Computed values

## KEu2F8 [C2/m]
r2SCAN results
electric field gradient V_zz at K: -0.47 ×10²¹ V/m²
K-site field-gradient asymmetry parameter: 0.55
magnitude of C_Q(K): 0.682 MHz
highest-frequency K NQR line: 0.358 MHz

## NaYS2 [R-3m], at 600 K
r2SCAN results
lattice thermal conductivity along the a axis within a single 100 nm grain: 2.4 W m⁻¹ K⁻¹
lattice thermal conductivity κ_L of an individual 100 nm crystallite along the b axis: 2.4 W m⁻¹ K⁻¹
phonon thermal conductivity in the c direction inside one 100 nm grain: 0.88 W m⁻¹ K⁻¹

## CoSc2VN4 [P-1]
HSE06 results
calculated bandgap: 1.79 eV

## TiNb [P4/mmm], (110) surface plane, d_slab = 12.1 Å
r2SCAN+SOC results
surface energy: 2.13 J/m2

## ordered Mg0.5Cd0.5SiAs2 [I-4], positive charge carriers (holes)
r2SCAN + spin-orbit coupling results
largest ratio of power factor to scattering time at room temperature with a thermopower of at least 100 μV/K in magnitude: 15 ×10¹⁰ W/(m K² s)

## GdCoGe3 [Cmmm]
r2SCAN results
net magnetization: 1.51 μ_B/atom

## Zn(O2)F2 [P2/c]
r2SCAN+rVV10 results
46 component of the elastic stiffness tensor in Voigt notation: -1.5 GPa

## ordered Mg0.75Cd0.25Se [P-43m], (100) surface plane
r2SCAN results
surface energy: 0.69 J/m2

## Sc4MgRu2Ga [R-3m]
r2SCAN results
ε_2^inter(0.5 eV): 76
ε_2^inter(0.75 eV): 52
ε_2^inter(1 eV): 35
ε_2^inter(1.25 eV): 21
ε_2^inter(1.5 eV): 15
ε_2^inter(2 eV): 17

## MnRhPt3 [Cmcm]
r2SCAN results
electric field gradient V_zz at Mn: 0.47 ×10²¹ V/m²
Mn-site field-gradient asymmetry parameter: 0.81
magnitude of C_Q(Mn): 3.74 MHz
highest-frequency Mn NQR line: 1.02 MHz
Rh-site field-gradient asymmetry parameter: 0.25

## Co2FeO4 [Imma], start: r²SCAN
G₀W₀@r2SCAN results
splitting between majority- and minority-spin conduction band minima in r²SCAN-based G0W0: 0.16 eV
VBM spin splitting from G0W0 with an r2SCAN starting point: 0.72 eV

## Ba4BiI5 [Immm]
PBEsol results
volume: 47.1 Å^3/atom